{"formula": "tetragonal RhW4", "sg": "I4/m", "case": "using the W4Ag cell parameters", "xc": "DFT-PBEsol", "average DOS within approximately ±0.2 eV of the Fermi level [states/eV per atom]": 1.056, "intraband plasma frequency ωp (isotropic average) [eV]": 4.817, "ħω_p,ab [eV]": 4.626, "intraband plasma energy for polarisation parallel to the c axis [eV]": 5.177, "(ρλ)_avg over directions [10⁻¹⁶ Ω m²]": 8.621, "in-plane ρ0 × λ (⊥ c) [10⁻¹⁶ Ω m²]": 9.467}
{"formula": "LaCuSi", "sg": "P63/mmc", "case": "-4.5% uniaxial strain along [11-20], other dimensions held", "xc": "DFT (r2SCAN)", "average DOS within approximately ±0.2 eV of the Fermi level [states/eV per atom]": 0.515, "strain energy per atom [meV atom⁻¹]": 24.00, "axial stress under uniaxial loading (tensile positive) [GPa]": -7.787}
{"formula": "orthorhombic Ag2LaPt3", "sg": "Cmmm", "case": "using the LaRh2Pt3 cell parameters", "xc": "HSEsol", "average DOS within approximately ±0.2 eV of the Fermi level [states/eV per atom]": 0.339}
{"formula": "Rh4Ni3", "sg": "Cm", "xc": "v2-sregTM", "average DOS within approximately ±0.2 eV of the Fermi level [states/eV per atom]": 1.295, "spin polarisation near the Fermi level [%]": -14.93, "maximum local spin moment [μ_B]": 0.736}
{"formula": "tetragonal Cu4Ti", "sg": "I4/m", "xc": "mBEEF", "average DOS within approximately ±0.2 eV of the Fermi level [states/eV per atom]": 0.478}
{"formula": "tetragonal Mo3V5", "sg": "P4/mmm", "xc": "DFT-PBEsol", "average DOS within approximately ±0.2 eV of the Fermi level [states/eV per atom]": 1.018}
{"formula": "monoclinic Al5Cu4Rh", "sg": "C2/m", "case": "+4.5% (010) biaxial strain", "xc": "DFT (r2SCAN)", "average DOS within approximately ±0.2 eV of the Fermi level [states/eV per atom]": 0.278, "strain energy per atom [meV atom⁻¹]": 41.88, "mean in-plane normal stress in the tension-positive convention [GPa]": 9.300}
{"formula": "tetragonal BPd", "sg": "P4/nmm", "xc": "AM05", "remark": "doubtful: the k-mesh, or the interpolation on it, may be too coarse", "average DOS within approximately ±0.2 eV of the Fermi level [states/eV per atom]": 0.251, "Fermi-surface average of vF [10⁵ m/s]": 4.647}